Computed values

With PBEsol+DMFT, we obtain for VPd3 in P63/mmc (+0.75% biaxial strain in the (0001) plane) a Sommerfeld constant of 29.856 mJ/(mol K²).

Calculations on cubic Ni2CoGe in F-43m with PBEsol+DMFT yield a Sommerfeld constant of 9.128 mJ/(mol K²).